Computed values

MgMn5O8 (magnesium manganese oxide) [No. 119]
functional: r2SCAN+U
magnetic polarization J: 0.37 T

Rb3Au2I [I4/mmm]
functional: r²SCAN
hole effective mass mh* in the (001) plane: 2.3 m₀
effective mass of holes in the c direction: 6.7 m₀

I-WCu2S4 [No. 121], point defect Nb(W)
functional: DD-RSH-CAM
(0/+1) defect level above the top of the valence band: 0.44 eV
(0/+1) defect level below the bottom of the conduction band: 2.37 eV
(-1/0) defect level above the top of the valence band: 0.73 eV
(-1/0) defect level below the bottom of the conduction band: 2.07 eV

Zr2Co3Cu4 intermetallic [No. 69]
functional: r2SCAN+SOC
orbital magnetic moment of zirconium with spins along c: -0.001 μB
Zr orbital moment for magnetization along the b axis: -0.005 μB

BaCaAu4Si4 (barium calcium gold silicide) [No. 65]
functional: HSE
N(E) within ~0.4 eV of EF: 0.278 states/eV per atom
highest Γ-point phonon frequency of the simulation cell: 398.3 cm^-1
excess enthalpy over a mechanical mixture of I4/mmm CaAu2Si2 and I4/mmm BaAu2Si2: 12.87 meV atom⁻¹

ScZnSi [Pnma]
functional: r²SCAN
closest Zn–Si contact distance: 2.44 Å
closest Sc–Si contact distance: 2.80 Å

Sn6Se5 (tin selenide) [No. 12], (22-1) surface
functional: r2SCAN+rVV10
surface energy: 0.29 J m-2

HfPtGa2 intermetallic [No. 63]
functional: r²SCAN
remark: metallic, and in good metals electrons carry most of the heat
K/μ: 2.56
longitudinal speed of sound: 4.37 km s⁻¹
transverse sound velocity: 2.21 km s⁻¹
average speed of sound: 2.48 km s⁻¹
Debye characteristic temperature: 290 K
minimum phonon thermal conductivity: 0.75 W/(m·K)

CsKHgF6 (cesium potassium mercury fluoride) [No. 156]
functional: r²SCAN
min. optical phonon freq. at Γ (imag. as negative): -111.6 cm^-1

La5Sn3I (lanthanum tin iodide) [No. 193]
functional: r²SCAN
average QTAIM atomic volume of La: 26.5 Å³
average QTAIM atomic volume of Sn: 43.8 Å³
average QTAIM atomic volume of I: 33.7 Å³

LaSe2F [No. 2]
functional: r²SCAN
remark: without LO-TO splitting
ω_max(Γ): 349 cm^-1

P-4m2 HgCdTe2(100) [zincblende (110)] on I4/mmm K2HgO2(001)
functional: r2SCAN+rVV10 with HSE06 band edges
valence band offset (HgCdTe2 relative to K2HgO2): -0.30 eV
conduction band offset (HgCdTe2 relative to K2HgO2): -3.15 eV

YGaAl2N4 (yttrium gallium aluminum nitride) [No. 8]
functional: PET-OMAD-S (machine-learned potential)
remark: without LO-TO splitting
ω_max(Γ): 722 cm^-1

stannite-type SnHgCu2Te4
functional: HSE06+SOC
intrinsic Saa(300 K): -150 μV/K
intrinsic Saa(600 K): -123 μV/K
intrinsic Saa(900 K): -100 μV/K
intrinsic c-axis thermopower at 300 K: -91 μV/K
intrinsic c-axis thermopower at 600 K: -83 μV/K
intrinsic c-axis thermopower at 900 K: -65 μV/K

Zn3BeS4 (zinc beryllium sulfide) [No. 160]
functional: r²SCAN
E_hull: 37 meV atom⁻¹
cohesive energy of the solid: 3.51 eV atom⁻¹
ρ_calc: 3.78 g/cm3

Ba2ScHfO6 (barium scandium hafnium oxide) [No. 225]
functional: r²SCAN
largest atomic magnetic moment: 0.17 μB
magnetic polarization J: 0.08 T
unsigned degree of spin polarisation at EF: 99 %
energy advantage of parallel spin alignment over the best alternative arrangement: 7 meV per magnetic atom

Ca2AuSn2 intermetallic [No. 12]
functional: r²SCAN
heat of formation: -0.78 eV atom⁻¹

Lu2O3 (lutetium oxide) [No. 167], (11-20) surface
functional: r²SCAN
surface energy: 1.58 J m-2

epsilon-GaSe, 300 K
functional: r2SCAN+rVV10
median mean free path of heat-carrying phonons: 140 nm
thermal-conductivity-weighted median phonon group velocity: 2.1 km s⁻¹
median lifetime of the phonons responsible for heat conduction: 47 ps

HfS3 [P21/m], holes
functional: r2SCAN+SOC
largest ratio of power factor to scattering time at 300 K: 14 ×10¹⁰ W/(m K² s)
largest ratio of power factor to scattering time at 600 K: 34 ×10¹⁰ W/(m K² s)
largest ratio of power factor to scattering time at 900 K: 55 ×10¹⁰ W/(m K² s)

TaRu/Ga2AsSb(110)
functional: r²SCAN
γ_int: 0.38 J m-2

SrZnSbF [P4/nmm]
functional: HSE
ion-clamped dielectric constant: 7.83
refr. index: 2.80
birefringence δ: 0.791
optical reflectivity at photon energies below Eg: 0.224
electronic polarisability: 14.5 Å³ per formula unit

Sr2Pd2Sn3 intermetallic [No. 12]
functional: r²SCAN
D(EF) with spin-orbit interaction: 0.48 per eV per atom

Ni3Sn2 intermetallic [No. 166]
functional: r²SCAN
bulk modulus B: 132 GPa